[r2SCAN+rVV10] AgCsTe3U in Cmcm: volume = 35.7 Å^3/atom
[r2SCAN meta-GGA] CaSi2Y in Cmcm: DOS at the Fermi level = 0.22 per eV per atom
[HSE06 hybrid DFT] W3VCrN5 in R3m (remark: not the ground state): density of states N(E) averaged over approximately E_F ± 0.2 eV = 0.261 states/eV per atom, spin polarisation in the vicinity of the Fermi level = 9.09 %, largest single-site spin moment (m_max) = 2.586 μ_B
[r2SCAN meta-GGA] a-SiO2/(B,Ge)O_x/a-HfO2 (B:Ge = 50:50 in the interlayer) (remark: a learned potential made the glass): change in threshold voltage = -0.137 V, thickness increment Δt = 2.54 Å, ΔE per cation vs. crystalline oxide = 0.217 eV
[HSE06 hybrid DFT] CuO6S2Sr in P-1: volume = 14.2 Å^3/atom
[r2SCAN meta-GGA] HoPd2Si in Pnma: electric field gradient V_zz at Pd = -6.31 ×10²¹ V/m², η_Q(Pd) = 0.63, Pd NQCC (absolute value) = 101 MHz, highest nuclear quadrupole resonance frequency of palladium = 28.3 MHz, electric field gradient V_zz at Si = 1.90 ×10²¹ V/m², η_Q(Si) = 0.71
[r2SCAN+U+rVV10] Br6RbV2 in C2/m: mean atoms-in-molecules (AIM) basin volume for Rb = 29.2 Å³, mean atoms-in-molecules (AIM) basin volume for V = 11.1 Å³, mean atoms-in-molecules (AIM) basin volume for Br = 36.9 Å³
[r2SCAN meta-GGA] AgGa4 in Imma: electric field gradient V_zz at Ag = -2.36 ×10²¹ V/m², η_Q(Ag) = 0.85
[PET-OMAD-S (machine-learned potential)] As2Au2Sr in I4/mmm: lowest ω_opt(Γ) (< 0 if imaginary) = 21.56 1/cm
[r2SCAN meta-GGA] Na3MoO3F3 in R3 (remark: signs depend on the cell's orientation): piezoelectric constant d11 = 0.5 pC/N, piezoelectric constant d14 = 0.7 pC/N, piezoelectric constant d15 = 7.3 pC/N, piezoelectric constant d22 = 0.8 pC/N, piezoelectric constant d31 = -1.6 pC/N, piezoelectric constant d33 = 8.3 pC/N
[r2SCAN meta-GGA] TiPt8 in I4/mmm: bare Drude plasma energy = 5.97 eV, minimum unscreened ħω_p over polarizations = 5.83 eV, Q_LSP (−ε′/ε″) at 633 nm = 0.26, solar absorptance α_s (opaque) = 29 %, luminous transmittance T_lum for a 10 nm thin film = 12 %, spectral width of the hyperbolic regime = 0.00 eV
[r2SCAN meta-GGA] C4Sc3Zn in Immm: electric field gradient V_zz at Zn = -1.40 ×10²¹ V/m², η_Q(Zn) = 0.79, Zn NQCC (absolute value) = 4.12 MHz, highest nuclear quadrupole resonance frequency of zinc = 1.13 MHz, electric field gradient V_zz at C = -1.65 ×10²¹ V/m², η_Q(C) = 0.05